Computed values

## orthorhombic CuTe(001)/cubic RbHgF₃(100)
r²SCAN+rVV10 results
minimum interfacial distance: 2.88 Å
interface dipole potential: -1.05 eV